Calculations on TaNb₂Pd (P4mm) with DFT (r2SCAN) yield an abs. cross section per particle volume (small sphere in water, 400–700 nm) of 12 μm²/μm³ and an abs. cross section per particle volume (small sphere in water, 700–1350 nm) of 3.5 μm²/μm³.
With DFT (r2SCAN), we obtain for ZrNbN₂ (Pbcm) an abs. cross section per particle volume (small sphere in water, 400–700 nm) of 12 μm²/μm³ and an abs. cross section per particle volume (small sphere in water, 700–1350 nm) of 10 μm²/μm³.
With DFT (r2SCAN), we obtain for Ca₅Au₂Ga (I4/mcm) an abs. cross section per particle volume (small sphere in water, 400–700 nm) of 44 μm²/μm³ and an abs. cross section per particle volume (small sphere in water, 700–1350 nm) of 5.8 μm²/μm³.
Calculations on Zr₂NbGa (P4/mmm) with DFT (r2SCAN) yield an abs. cross section per particle volume (small sphere in water, 400–700 nm) of 12 μm²/μm³ and an abs. cross section per particle volume (small sphere in water, 700–1350 nm) of 5.5 μm²/μm³.
With DFT (r2SCAN), we obtain for ScTa2Fe3 (P4/mmm) an abs. cross section per particle volume (small sphere in water, 400–700 nm) of 9.9 μm²/μm³ and an abs. cross section per particle volume (small sphere in water, 700–1350 nm) of 4.2 μm²/μm³.
With DFT (r2SCAN), we obtain for ErNb₆Sn₅ (R3̄m) an abs. cross section per particle volume (small sphere in water, 400–700 nm) of 12 μm²/μm³ and an abs. cross section per particle volume (small sphere in water, 700–1350 nm) of 4.9 μm²/μm³.
Calculations on Ni₇Si₈ (P2/m) with DFT (r2SCAN) yield an abs. cross section per particle volume (small sphere in water, 400–700 nm) of 14 μm²/μm³ and an abs. cross section per particle volume (small sphere in water, 700–1350 nm) of 6.4 μm²/μm³.
Calculations on ZrAu₂Zn (Pmmn) with DFT (r2SCAN) yield an abs. cross section per particle volume (small sphere in water, 400–700 nm) of 17 μm²/μm³ and an abs. cross section per particle volume (small sphere in water, 700–1350 nm) of 5.8 μm²/μm³.
Calculations on Sc₂HfGe₂ (P4/mbm) with DFT (r2SCAN) yield an abs. cross section per particle volume (small sphere in water, 400–700 nm) of 15 μm²/μm³ and an abs. cross section per particle volume (small sphere in water, 700–1350 nm) of 7.9 μm²/μm³.
Calculations on Rh₄PdPt₄ (I4/mmm) with DFT (r2SCAN) yield an abs. cross section per particle volume (small sphere in water, 400–700 nm) of 8.9 μm²/μm³ and an abs. cross section per particle volume (small sphere in water, 700–1350 nm) of 1.9 μm²/μm³.
With DFT (r2SCAN), we obtain for Ta₃W (Immm) an abs. cross section per particle volume (small sphere in water, 400–700 nm) of 14 μm²/μm³ and an abs. cross section per particle volume (small sphere in water, 700–1350 nm) of 5.2 μm²/μm³.
Calculations on Mg2Zn3 (Cmce) with DFT (r2SCAN) yield an abs. cross section per particle volume (small sphere in water, 400–700 nm) of 8.1 μm²/μm³ and an abs. cross section per particle volume (small sphere in water, 700–1350 nm) of 2.5 μm²/μm³.
With DFT (r2SCAN), we obtain for Zr₄Ru₃Ir (Pmmm) an abs. cross section per particle volume (small sphere in water, 400–700 nm) of 12 μm²/μm³ and an abs. cross section per particle volume (small sphere in water, 700–1350 nm) of 5.3 μm²/μm³.
With DFT (r2SCAN), we obtain for Ca2Pd4Ga3 (Cmce) an abs. cross section per particle volume (small sphere in water, 400–700 nm) of 25 μm²/μm³ and an abs. cross section per particle volume (small sphere in water, 700–1350 nm) of 4.7 μm²/μm³.
With DFT (r2SCAN), we obtain for CaRh₂Al₃ (Cmcm) an abs. cross section per particle volume (small sphere in water, 400–700 nm) of 26 μm²/μm³ and an abs. cross section per particle volume (small sphere in water, 700–1350 nm) of 7.0 μm²/μm³.
With r2SCAN+rVV10, we obtain for NaSn₂As₂ (R3̄m) an abs. cross section per particle volume (small sphere in water, 400–700 nm) of 8.2 μm²/μm³ and an abs. cross section per particle volume (small sphere in water, 700–1350 nm) of 4.4 μm²/μm³.
Calculations on LuAuAl (P6̄2m) with DFT (r2SCAN) yield an abs. cross section per particle volume (small sphere in water, 400–700 nm) of 16 μm²/μm³ and an abs. cross section per particle volume (small sphere in water, 700–1350 nm) of 4.8 μm²/μm³.
With DFT (r2SCAN), we obtain for LaRh₂P₂ (P4/nmm) an abs. cross section per particle volume (small sphere in water, 400–700 nm) of 16 μm²/μm³ and an abs. cross section per particle volume (small sphere in water, 700–1350 nm) of 6.4 μm²/μm³.
With DFT (r2SCAN), we obtain for Sr2Au (Pnnm) an abs. cross section per particle volume (small sphere in water, 400–700 nm) of 66 μm²/μm³ and an abs. cross section per particle volume (small sphere in water, 700–1350 nm) of 6.6 μm²/μm³.
With DFT (r2SCAN), we obtain for Sc₃Hf₄ZrN₈ (R3̄m) an abs. cross section per particle volume (small sphere in water, 400–700 nm) of 55 μm²/μm³ and an abs. cross section per particle volume (small sphere in water, 700–1350 nm) of 1.2 μm²/μm³.
With DFT (r2SCAN), we obtain for Sr2Pd3Zn2 (C2/m) an abs. cross section per particle volume (small sphere in water, 400–700 nm) of 27 μm²/μm³ and an abs. cross section per particle volume (small sphere in water, 700–1350 nm) of 7.5 μm²/μm³.
With DFT (r2SCAN), we obtain for BaSrMgSn (F-43m) an abs. cross section per particle volume (small sphere in water, 400–700 nm) of 19 μm²/μm³ and an abs. cross section per particle volume (small sphere in water, 700–1350 nm) of 6.9 μm²/μm³.
Calculations on La₂Ni₄Ge₃As (P4mm) with DFT (r2SCAN) yield an abs. cross section per particle volume (small sphere in water, 400–700 nm) of 19 μm²/μm³ and an abs. cross section per particle volume (small sphere in water, 700–1350 nm) of 8.9 μm²/μm³.
With DFT (r2SCAN), we obtain for CoIr₃ (Pmm2) an abs. cross section per particle volume (small sphere in water, 400–700 nm) of 8.0 μm²/μm³ and an abs. cross section per particle volume (small sphere in water, 700–1350 nm) of 2.8 μm²/μm³.